{"formula": "Pb2TiNbO6", "sg": "P4/mmm", "xc": "PBEsol", "volume of the unit cell (10 atoms) [Å³]": 126.4}
{"formula": "Br1 In1 Sb2 Se4", "sg": "C2/m", "xc": "r2SCAN", "volume of the unit cell [Å³]": 921.3, "number of formula units Z": 4, "volume per atom [Å³]": 28.79}
{"formula": "Ag2 Hg1 Pb1 Se2 Te2", "sg": "Fmm2", "xc": "vdW-DF3-opt1", "volume of the unit cell [Å³]": 1000, "number of atoms in the cell": 32}
{"formula": "Ce1 Cl6 V1", "sg": "C2/m", "xc": "r2SCAN+U+rVV10", "volume of the unit cell [Å³]": 418.9, "number of atoms in the cell": 16}
{"formula": "As3 F6 Sb1 Se4", "sg": "P2₁/m", "xc": "r2SCAN+D4", "volume of the unit cell (Z = 2) [Å³]": 614.6}
{"formula": "In3BN2P2", "sg": "P3m1", "xc": "MACE-MPA-0 (machine-learned potential)", "volume of the unit cell (Z = 1) [Å³]": 141.7}
{"formula": "α-Ta₂C", "sg": "P3̄m1", "xc": "r2SCAN", "volume of the unit cell [Å³]": 41.41, "number of formula units Z": 1}
{"formula": "In3AsS2Se4", "sg": "Cm", "xc": "rVV10", "volume of the unit cell (Z = 2) [Å³]": 504.3, "volume per atom [Å³]": 25.21}
{"formula": "Co6 Sc1 Ta1", "sg": "Fm3̄m", "xc": "r2SCAN", "volume of the unit cell [Å³]": 390.4, "number of atoms in the cell": 32, "volume per atom [Å³]": 12.20}
{"formula": "grattarolaite (Fe₃O₃(PO₄))", "xc": "r2SCAN+U", "volume of the unit cell (hexagonal axes) [Å³]": 383.8, "number of formula units Z": 3}
{"formula": "Mo4SSe7", "sg": "Cm", "xc": "PBE+D3(BJ)", "volume of the unit cell [Å³]": 466.4, "number of atoms in the cell": 24, "volume per atom [Å³]": 19.43}
{"formula": "cubic LaAlO₃", "xc": "SevenNet-0 (machine-learned potential)", "volume of the unit cell (Z = 1) [Å³]": 55.36, "volume per atom [Å³]": 11.07}
{"formula": "Ga2 Sc1 Y1", "sg": "Amm2", "xc": "LDA", "volume of the unit cell (Z = 2) [Å³]": 165.4, "volume per atom [Å³]": 20.68}
{"formula": "Cu1 O1 S1 Sc1", "sg": "P4/nmm", "xc": "MACE-MPA-0 (machine-learned potential)", "volume of the unit cell [Å³]": 106.9, "number of atoms in the cell": 8}
{"formula": "Ir4 Mg1 Rh4", "sg": "I4/mmm", "xc": "PBEsol", "volume of the unit cell [Å³]": 251.1, "number of formula units Z": 2}
{"formula": "In2GaAlSb4", "sg": "P3m1", "xc": "SevenNet-0 (machine-learned potential)", "volume of the unit cell [Å³]": 266.2, "number of formula units Z": 1}